compound & space group & case & experiment & theory & result \\
\hline
Rb$_{4}$AuICl$_{2}$ & P2/m & - & - & r²SCAN+rVV10 & computed direct band gap 3.56 eV; computed electronic band gap E$_{g}$ with SOC included 3.45 eV \\
YNiNpO6 & P-31c & - & - & HSE06 hybrid DFT & computed direct band gap 2.54 eV; computed electronic band gap E$_{g}$ with SOC included 2.32 eV \\
Ba$_{2}$ScGaO$_{5}$ & Imma & - & - & r2SCAN meta-GGA & computed direct band gap 3.40 eV \\
BaMnSc$_{2}$S$_{5}$ & Amm2 & - & - & r2SCAN meta-GGA & computed direct band gap 1.62 eV \\
La2Zr2O7 & Cmc21 & - & - & HSE06 hybrid DFT & computed direct band gap 5.34 eV; computed electronic band gap E$_{g}$ with SOC included 5.32 eV \\
NiSe$_{3}$O$_{9}$ & Cc & - & - & HSE06 hybrid DFT & computed direct band gap 4.26 eV \\
wolframite-type FeVO$_{4}$ & - & - & FeVO4 (P-1): optical gap = 2.1 eV & HSE06 hybrid DFT & computed direct band gap 3.01 eV \\
NaHg$_{2}$Cl$_{5}$ & P1 & - & - & HSE06 hybrid DFT & computed direct band gap 4.16 eV; computed electronic band gap E$_{g}$ with SOC included 3.41 eV; computed E$_{g}$^dir (with SOC) 4.16 eV \\
Rb$_{2}$SeBr$_{6}$ & Fm$\bar{3}$m & - & - & HSE06 hybrid DFT & computed direct band gap 2.68 eV; computed electronic band gap E$_{g}$ with SOC included 2.28 eV; computed E$_{g}$^dir (with SOC) 2.55 eV \\
ScSnF5 & Immm & - & - & HSE06 hybrid DFT & computed direct band gap 5.12 eV; computed electronic band gap E$_{g}$ with SOC included 4.20 eV; computed E$_{g}$^dir (with SOC) 5.09 eV \\
orthorhombic ThTl$_3$F$_7$ & Cmcm & - & - & HSE06 hybrid DFT & computed direct band gap 4.08 eV; computed electronic band gap E$_{g}$ with SOC included 3.90 eV; computed E$_{g}$^dir (with SOC) 3.90 eV \\
YIn$_{3}$Br$_{6}$ & P2$_{1}$/c & - & - & HSE06 hybrid DFT & computed direct band gap 3.51 eV; computed electronic band gap E$_{g}$ with SOC included 3.35 eV \\
Sr$_{4}$IrO$_{6}$ & R$\bar{3}$c & - & - & HSE06 hybrid DFT & computed direct band gap 1.44 eV \\
Cu$_{2}$CdIn$_{2}$Se$_{5}$ & Cm & - & - & HSE06 hybrid DFT & computed direct band gap 0.57 eV \\
HfTeSe4 & P2/m & - & - & r²SCAN+rVV10 & computed direct band gap 0.95 eV; computed electronic band gap E$_{g}$ with SOC included 0.83 eV \\
TlBa$_{2}$YO$_{5}$ & Cmc2$_{1}$ & - & - & HSE06 hybrid DFT & computed direct band gap 2.49 eV; computed electronic band gap E$_{g}$ with SOC included 2.49 eV; computed E$_{g}$^dir (with SOC) 2.49 eV \\
RbLaMnWO6 & P21 & - & - & r²SCAN+U & computed direct band gap 2.46 eV; computed electronic band gap E$_{g}$ with SOC included 2.36 eV \\
GeO2 & I4/m & - & GeO2 (rutile, P42/mnm): band gap = 4.68 eV & HSE06 hybrid DFT & computed direct band gap 4.97 eV \\
Na3Tl3CdCl8 & R-3m & - & - & HSE06 hybrid DFT & computed direct band gap 4.28 eV; computed electronic band gap E$_{g}$ with SOC included 3.67 eV; computed E$_{g}$^dir (with SOC) 4.09 eV \\
RbPb2LaCl8 & Pmmm & - & - & HSE06 hybrid DFT & computed direct band gap 4.37 eV; computed electronic band gap E$_{g}$ with SOC included 3.90 eV; computed E$_{g}$^dir (with SOC) 3.90 eV \\
Li4ZnF7 & Cm & - & - & HSE06 hybrid DFT & computed direct band gap 0.23 eV \\
Na$_{5}$SbO$_{5}$ & C2/c & - & - & HSE06 hybrid DFT & computed direct band gap 3.41 eV; computed electronic band gap E$_{g}$ with SOC included 3.41 eV; computed E$_{g}$^dir (with SOC) 3.41 eV \\
orthorhombic Sb$_{2}$S$_{3}$ & - & on the r2SCAN+rVV10 structure & smallest direct gap = 1.72 eV (single crystal, optical absorption) & G0W0@HSE06 & computed direct band gap 2.18 eV \\
TlBiO$_{3}$ & R3c & - & - & HSE06 hybrid DFT & computed direct band gap 2.78 eV \\